DFT results

formula, symmetry, theory, remark, result
InAl2N3, I-4m2, optB88-vdW, doubtful, hole mass (harmonic mean over directions) 0.516 m_e
ordered Ta1.5Nb0.5C, No. 156, PET-OMat-S (machine-learned potential), without LO-TO splitting, highest zone-center phonon 632 cm⁻¹
LuInGa2O6, No. 157, DFT-r2SCAN, -, electron effective mass 0.30 electron masses
Ba2Ag3O4Br2, No. 139, DFT-r2SCAN, -, largest atomic moment 0.40 μB; magnetisation 0.00 T; size of the spin polarisation at Fermi level 0.0 %; lead of parallel spins over the best other order -32 meV per magnetic atom